Compound & Symmetry & Case & Theory & Remark & Result \\
\hline
Fe$_2$MnTi & P4/mmm & - & DFT-r2SCAN & - & worst-axis ρ$_{0λ}$ 11.0 ×10⁻¹⁶ Ω m²; current spin polarization -16 % \\
Fe$_2$ScB$_2$ & I4/mmm & - & DFT-r2SCAN & - & interband contribution to ε$_2$ at 3 eV 15; interband contribution to ε$_2$ at 5 eV 7.2 \\
V$_3$Te$_3$I & P3m1 & - & r²SCAN+D4 & - & sliding barrier ΔE$_{slide}$ 1.47 meV/Å² \\
amorphous HfSiO4 & - & La on Hf's site, mean over sites & DFT-HSE06 & this method missed its lab check; a learned potential made the glass; only 2 of 6 sites gave a value & ε$_{vert}$(-1→0) − E$_{VBM}$ 0.25 eV; E$_C$ − E$_t$, vertical transition -1 → 0 5.72 eV \\